Calculated properties

compound; symmetry; system; functional; remark; result
C8H32B6CrO2; P21/c; -; r2SCAN+SOC; "not the ground state; doubtful: the run may have ended in a false, metastable or unconverged electronic or spin state"; "maximum local spin moment 1.989 Bohr magnetons; maximum magnitude of the site-projected orbital moment 0.009 Bohr magnetons"
AuGaSe2; I-42d; on the lattice of AgGaSe2; PET-MAD-S 1.6 (machine-learned potential); -; lowest Γ-point phonon frequency excluding acoustic modes (imaginary reported as negative) -34.82 1/cm
MgZnTeSe; R3m; Mg vacancy, in the growth that favours it most; r2SCAN+rVV10 with HSE06 band edges; further charges may be stable; defect formation energy E^f for a mid-gap Fermi level 0.81 eV
Sr3CaN2Cl2; Cm; -; r2SCAN; -; "E_hull 13 meV atom⁻¹; cohesive energy of the solid 4.16 eV per atom; theoretical density 3.79 g/cm³"